DFT results

At the DFT-r2SCAN level, Mg6MnGa2 intermetallic (space group #8) shows a C44 of 23.9 GPa, a C55 of 27.0 GPa, a C66 of 27.0 GPa, a C15 of 5.6 GPa, a C25 of 0.6 GPa and a C35 of 3.6 GPa. At the DFT-r2SCAN level, SrRh5P2 (strontium rhodium phosphide) (space group #71) shows a C44 of 26.9 GPa, a C55 of 123 GPa and a C66 of 77.9 GPa. According to DFT-r2SCAN, Y4ScRh5 intermetallic (space group #123) has a C11 of 171 GPa, a C12 of 89.2 GPa, a C13 of 103 GPa, a C33 of 169 GPa, a C44 of 39.9 GPa and a C66 of 39.0 GPa. At the DFT-r2SCAN level, LaZn2PN4 (space group #121) shows a C11 of 315 GPa, a C12 of 122 GPa, a C13 of 134 GPa, a C33 of 164 GPa, a C44 of 104 GPa and a C66 of 94.1 GPa. According to DFT-r2SCAN, KBa2P5O15 (space group #7) has a C44 of 20.1 GPa, a C55 of 26.3 GPa, a C66 of 24.3 GPa, a C15 of 1.8 GPa, a C25 of 0.1 GPa and a C35 of 7.1 GPa. According to DFT-r2SCAN, PtCuZn intermetallic (space group #44) has a C44 of 58.8 GPa, a C55 of 22.7 GPa and a C66 of 82.8 GPa. At the r²SCAN+rVV10 level, C16H8S4Se4 (space group P-1) shows a C44 of 5.8 GPa, a C55 of 10.0 GPa, a C66 of 6.5 GPa, a C14 of -0.6 GPa, a C15 of -3.2 GPa and a C16 of 2.4 GPa. According to DFT-r2SCAN, BaCdGe (barium cadmium germanide) (space group #194) has a C11 of 94.8 GPa, a C12 of 23.7 GPa, a C13 of 22.0 GPa, a C33 of 51.9 GPa and a C44 of 26.8 GPa. At the DFT-r2SCAN level, potassium difluorodioxoiodate (space group #29) shows a C44 of 13.3 GPa, a C55 of 6.2 GPa and a C66 of 8.1 GPa. At the r²SCAN+rVV10 level, La2PtAs (space group Cmcm) shows a C44 of 29.5 GPa, a C55 of 54.9 GPa and a C66 of 12.9 GPa. According to DFT-r2SCAN, ScNi2Zn intermetallic (space group #225) has a C11 of 149 GPa, a C12 of 133 GPa and a C44 of 73.0 GPa. At the r²SCAN+rVV10 level, K2UTe3 (space group C2/m) shows a C46 of 8.1 GPa.